Calculated properties

According to r2SCAN+D3(BJ), GaAlS3 [Cmc21] has a unit-cell volume of 389.3 Å³ and a number of formula units Z of 4.
According to PBEsol, the indium aluminum phosphide InAlP$_{2}$ [No. 156] has a volume of the unit cell of 91.20 Å³ and a number of formula units Z of 1.
At the rev-vdW-DF2 level, TiS2 [P-3m1] shows a unit-cell volume of 56.03 Å³, a number of atoms in the cell of 3 and a volume per atom of 18.68 Å³.
At the SevenNet-0+D3(BJ) (machine-learned potential) level, brucite (H$_{2}$MgO$_{2}$) shows a unit cell volume of 40.74 Å³ and a number of formula units Z of 1.
According to r²SCAN, the barium uranium tungsten oxide BaUWO$_{7}$ [No. 63] has a unit cell volume (40 atoms) of 570.0 Å³.
At the r²SCAN level, intermetallic Mg$_{14}$GaAl [No. 187] shows a unit cell volume (16 atoms) of 344.2 Å³.
According to r²SCAN, the thallium indium tungsten oxide Tl$_{3}$In$_{3}$WO$_{12}$ [No. 146] has a cell volume (hexagonal axes) of 736.4 Å³, a number of formula units Z of 3 and a volume per atom of 12.92 Å³.
According to r²SCAN, YZrN2 [R-3m] has a cell volume V (hexagonal axes, 12 atoms) of 157.7 Å³.